First-principles data

PBEsol+SOC run on full-Heusler AlCo₂Mn finished: magnetic moment = 4.02 μB per formula unit
DFT-r2SCAN run on AgIn₂NbZr₄ [I4/mcm, no. 140] (remark: the magnetic order is undecided) finished: magnetic moment = 0.00 μB per formula unit
revTPSS run on Co3Ni5Sn4 [P3m1] (remark: doubtful; another spin order may be lower) finished: magnetic moment = 3.59 μB per formula unit
DFT-r2SCAN run on CuEr₂Ge₄O₁₂ [P1̄, no. 2] (remark: 4f moments left out; the magnetic order is undecided) finished: magnetic moment = 0.00 μB per formula unit
r2SCAN+rVV10 run on C₁₈Ga₃Li₈ [P3m1, no. 156] finished: magnetic moment = 0.00 μB per formula unit
DFT-r2SCAN run on Bi₂MgMnO₆ [P2₁/c, no. 14] finished: magnetic moment = 0.00 μB per formula unit
DFT-r2SCAN run on Bi31RuO48 [R3] (remark: the magnetic order is undecided) finished: magnetic moment = 1.00 μB per formula unit
DFT-PBE run on Co₃Cu₅Ru₂ [P6̄m2, no. 187] (remark: another spin order may be lower) finished: magnetic moment = 3.76 μB per formula unit
revPBE run on CrO₂Pd [R3̄m, no. 166] (remark: in its own antiferromagnetic order) finished: magnetic moment = 0.00 μB per formula unit
DFT-r2SCAN run on Nb4SnC3 [P63/mmc] finished: magnetic moment = 0.00 μB per formula unit
DFT-r2SCAN run on AuNa₃O [Pm3̄m, no. 221] finished: magnetic moment = 0.00 μB per formula unit
rev-vdW-DF2 run on Pt₃S₃Se₇V₂ [P3m1, no. 156] (remark: another spin order may be lower) finished: magnetic moment = 2.55 μB per formula unit
DFT-r2SCAN run on Co₃Ir₂Ni [Pm, no. 6] finished: magnetic moment = 7.97 μB per formula unit
DFT-HSE06 run on FeNiPt₂ [C2/m, no. 12] (remark: another spin order may be lower) finished: magnetic moment = 5.65 μB per formula unit
LDA+U+SOC run on B₂Co₂Sm [I4/mmm, no. 139] (remark: other calculations of this phase find no net moment) finished: magnetic moment = 5.18 μB per formula unit
vdW-DF-cx run on polydymite (trinickel tetrasulfide) finished: magnetic moment = 0.00 μB per formula unit
r2SCAN+rVV10 run on Al2Te3 [P21/c] finished: magnetic moment = 0.00 μB per formula unit
DFT-r2SCAN run on C₂Mn₃N₄O [R3m, no. 160] finished: magnetic moment = 0.00 μB per formula unit
r2SCAN+rVV10 run on S₃TlYZn [Cmcm, no. 63] finished: magnetic moment = 0.00 μB per formula unit
DFT-r2SCAN run on GaI₅Pb [P4/n, no. 85] finished: magnetic moment = 0.00 μB per formula unit
r2SCAN+rVV10 run on Ni₃Te₅ [C2/m, no. 12] finished: magnetic moment = 0.00 μB per formula unit
r2SCAN+rVV10 run on GaS₃Y [Ama2, no. 40] finished: magnetic moment = 0.00 μB per formula unit
r2SCAN+rVV10 run on As₂CdSe₂Th₅ [R3̄m, no. 166] finished: magnetic moment = 0.00 μB per formula unit
DFT-PBEsol run on FeRh3 [P63/mmc] (remark: not the ground state) finished: magnetic moment = 3.19 μB per formula unit
DFT-HSE06 run on FeMg₃O₄ [Cmmm, no. 65] (remark: not the ground state) finished: magnetic moment = 0.00 μB per formula unit
r2SCAN+rVV10 run on Ba₂I₂O [Ibam, no. 72] finished: magnetic moment = 0.00 μB per formula unit
DFT-r2SCAN run on AlGaRu [I4mm, no. 107] finished: magnetic moment = 0.00 μB per formula unit
DFT-PBE run on Li2MgCl4 [Imma] finished: magnetic moment = 0.00 μB per formula unit
DFT-r2SCAN run on Pb6IrO12 [R-3] finished: magnetic moment = 0.00 μB per formula unit
DFT-r2SCAN run on LiThMnGe2 [P42/mmc] finished: magnetic moment = 3.47 μB per formula unit
rMS-RPBEl run on Er₃InN [Pm3̄m, no. 221] (remark: other calculations of this phase find no net moment) finished: magnetic moment = 8.13 μB per formula unit
DFT-PBEsol run on NiPt₅Sb [P4/mmm, no. 123] finished: magnetic moment = 0.00 μB per formula unit